DFT results

| Formula | Symmetry | Case | Method | Remark | Result |
|---|---|---|---|---|---|
| PrScO$_{3}$ | Pnma, no. 62 | - | r2SCAN meta-GGA | - | formation energy -3.8 eV per atom |
| CaB$_{3}$O$_{5}$(OH) | Pna2$_{1}$, no. 33 | - | r2SCAN meta-GGA | - | elastic stiffness C44 57.4 GPa; elastic stiffness C55 47.0 GPa; elastic stiffness C66 57.0 GPa |
| Sr$_{2}$Ag$_{4}$Zn$_{3}$In | P$\bar{4}$m2, no. 115 | - | r2SCAN meta-GGA | - | theoretical bandgap 0.0 eV |
| MgGa2O4 | Cm | - | r2SCAN meta-GGA | - | K/G 1.98; longitudinal acoustic velocity 7.78 km s⁻¹; shear-wave speed c$_{s}$ 4.27 km s⁻¹; average sound velocity 4.76 km s⁻¹; Debye temperature θ$_{D}$ 654 K; minimal lattice thermal conductivity (k$_{min}$) 1.9 W/mK |
| rutile SnO$_{2}$ | - | diffusion of interstitial iron, +2 charge state, unpaired electrons: 4 | HSE06 hybrid DFT | In r2SCAN, at the highest saddle, a mostly filled level lies 0.29 eV above the host's conduction edge, so with that method's gap the defect may not hold this charge there | migration barrier height along [0 0 1] 0.44 eV |
| Sc$_{2}$AgGe$_{2}$ | P4/mbm, no. 127 | - | r2SCAN meta-GGA | - | V$_{zz}$(Sc) 1.78 ×10²¹ V/m²; EFG asymmetry (Sc) 0.98; magnitude of the Sc quadrupole coupling constant 9.48 MHz; highest zero-field quadrupole resonance frequency of the Sc nuclei 1.82 MHz; V$_{zz}$(Ag) -0.66 ×10²¹ V/m²; EFG asymmetry (Ag) 0.00 |
| Nb$_{8}$Re | I4/mmm, no. 139 | - | GFN1-xTB (tight binding) | - | min. optical phonon freq. at Γ (imag. as negative) 70.01 cm-1 |
| Tm(SeO3)Cl | Pnma | - | r2SCAN meta-GGA | - | bulk modulus B 48 GPa |
| amorphous C38Si38H24 at 2.109 g/cm³ | - | - | r2SCAN+rVV10 | a learned potential made the glass | clamped-ion relative permittivity 5.43; static dielectric constant (electronic + ionic) 8.09 |
| orthorhombic BaMgF$_{4}$(010)/mullite-type Bi$_{2}$Al$_{4}$O$_{9}$(100) interface | - | - | r2SCAN+rVV10 | - | work of interfacial separation 0.765 J/m2; shortest interatomic distance across the interface 2.44 Å; interfacial dipole shift 1.51 eV |
| NiRh$_{4}$CuIn$_{2}$ | P4/mmm, no. 123 | - | r2SCAN meta-GGA | - | shear elastic modulus 64.1 GPa; modulus of elasticity 173 GPa; transverse contraction ratio 0.35; density 10.9 g/cc; B 189 GPa; A$_{U}$ 1.8 |
| Zr3RhPt2Zn2Al | Amm2 | - | r2SCAN meta-GGA | - | minimum rhodium–aluminum bond distance d$_{min}$ 2.49 Å; minimum rhodium–zinc bond distance d$_{min}$ 2.60 Å; minimum platinum–aluminum bond distance d$_{min}$ 2.66 Å; minimum zirconium–platinum bond distance d$_{min}$ 2.80 Å |
| Sr$_{3}$Sc$_{2}$O$_{5}$Te | P4/mmm, no. 123 | - | HSE06 hybrid DFT | - | theoretical lowest direct bandgap 3.37 eV; theoretical E$_{g}$ (with SOC) 3.09 eV; theoretical minimum vertical band gap in the presence of SOC 3.09 eV |
| KHCl2 | R-3m | - | DFT-LDA | - | elastic stiffness coefficient c$_{33}$ 29.99 GPa; elastic stiffness coefficient c$_{44}$ 0.95 GPa; Poisson's ratio (Voigt–Reuss–Hill average) 0.454; longitudinal sound speed in the polycrystalline material 3.339 km s⁻¹; transverse sound velocity v$_{t}$ of the polycrystalline aggregate 0.973 km s⁻¹; Debye temperature (elastic) 108.9 K |
| Ga$_{2}$Te$_{3}$ | Cc, no. 9 | gallium-site vacancy (V$_\text{Ga}$), at (0, 0.09, 0), Wyckoff 4a | r2SCAN+rVV10 with HSE06 band edges | - | ZPL for capture of a valence-band hole (initial charge state -3) 0.71 eV; E$_{rel}$ (h⁺ capture at q = -3) 0.14 eV; mean phonon energy ħω for hole capture at q = -3 17 meV; lower-bound Huang-Rhys factor for capture of a hole by the defect with charge -3 8.0; classical activation energy for non-radiative capture of a hole by the defect with charge -3 0.61 eV; E$_{em}$ (radiative h⁺ capture, initial charge -3) 0.58 eV |
| Y$_{3}$SnN | Cmcm, no. 63 | - | r2SCAN meta-GGA | - | V$_{zz}$(Sn) 19.2 ×10²¹ V/m² |